crystal  space group  method  result
Pd2PtGa  P4/mbm  r²SCAN  B_0 191 GPa
gallium aluminum antimonide GaAl₂Sb₃  I4̄m2  RPBE  electron effective mass m* 0.08 m_0
MgPt₂In intermetallic  I4/mmm  r²SCAN  volumetric mass density 13.33 g/cm3; cohesive energy of the solid 4.62 eV/atom; density of states at the Fermi level 0.22 per eV per atom
tantalum hafnium carbide Ta₃HfC₄  Pm3̄m  PBEsol  electronic density of states near the Fermi level (within about 0.2 eV) 0.279 states/eV per atom; Hill shear modulus 234.6 GPa; Young's modulus (Voigt–Reuss–Hill average) 566.2 GPa; second-order elastic constant C11 738.7 GPa; second-order elastic constant C12 113.5 GPa; second-order elastic constant C44 193.3 GPa